First-principles data

formula	space group	theory	unscreened plasma energy of the conduction electrons [eV]	minimum unscreened plasma energy over polarizations [eV]	lowest bulk plasmon energy [eV]	localized surface plasmon resonance quality factor −ε1/ε2 at 633 nm	solar absorptivity of the opaque material [%]	T_vis of a 10 nm film [%]
Ti2PSe	R3m	r²SCAN	4.01	3.87	20.28	0.06	48	39